PBEsol gives a neutral W monovacancy (VW) (site 2 of 3) in WMoSi₄ [P2, #3] (36-atom cell, from the pure elements) (remark: doubtful: it includes the strain energy of another functional's geometry) a formation energy of 2.6 eV.
PBEsol+DMFT at 600 K gives Ba₃BiMnF₅ [P4/nmm, #129] (double counting: following, kelvin: 600) a magnetic ions' share of the states at the poorer edge of the gap by DMFT, taken as 0 if there is no gap or a wide band sets it of 12 %.
PET-OMat-S (machine-learned potential) gives NbHfCN [P4/mmm] a volume of 12 Å³ per atom.
HSE06 gives PbPdCl₆ [R3̄m, #166] a calculated least direct gap of 1.60 eV.
r2SCAN gives Ba3HfSn2O9 [P-3m1] a net magnetic moment of 0.0 μB per atom.
LDA gives YAg2Sn [Fm-3m] (on the lattice of YPd2Sn) a density of states within about 0.2 eV of the Fermi level of 0.288 states/eV per atom.
r2SCAN predicts that Li2GeS2 [P21/m] has a calculated band gap of 1.2 eV.
r2SCAN gives VNi₆Ga [P4/mmm, #123] a density of 8.98 g/cm³, an energy above competing phases of -11 meV/atom, a cohesive energy of 4.71 eV/atom and a states at Fermi level of 0.19 per eV per atom.
PET-OMat-S (machine-learned potential) predicts that GaBP₂ [P3m1, #156] has a bulk modulus of 102 GPa.
PBEsol, harmonic gives LaFe₂P₄ [I4/mmm, #139] a lowest optical phonon at Γ (negative if imaginary) by PBEsol of 86 cm⁻¹, a highest phonon at Γ without the LO shift by PBEsol of 515 cm⁻¹, a lowest phonon among the waves that double the cell (negative if imaginary) by PBEsol of 48 cm⁻¹, a most imaginary phonon (negative, or 0 if there is none) by PBEsol of 0 cm⁻¹, a top of the phonon spectrum by PBEsol of 515 cm⁻¹ and a mean phonon frequency by PBEsol of 272 cm⁻¹.
PW91 gives CuPt [P4/mmm, #123] (remark: doubtful: it includes the strain energy of another functional's geometry) an energy of mixing from Pt and Cu in the Fm-3m structure of -125.5 meV/atom.
PBE gives BaNiFeF₇ [Imma, #74] an energy above competing phases of 12 meV/atom.
r2SCAN+U gives Mn₂CrO₆ [P4₂/mnm, #136] a volume of 9 Å³ per atom.
LDA gives chlorargyrite (AgCl) a mean electron effective mass of 0.25 electron masses. When AgCl (Fm-3m) is measured, the electron mass is 0.43 m_e (polaron mass, cyclotron resonance).
r2SCAN predicts that NaSbF6 [Fm-3m] (at 3 GPa) (remark: doubtful) has a hole mass (harmonic mean over directions) of 4.029 m_e.
optB88-vdW predicts that a Se-on-S substitution (SeS) in pyrite CoS₂ (6.25% Se) (remark: doubtful) has a net spin moment of the cell of 6.649 μB.